Calculations on Ba4YBi2TaO12 [P2/m] (gap: G0W0) with G0W0 from r2SCAN yield a calculated least direct gap by G0W0, before the exciton of 3.01 eV.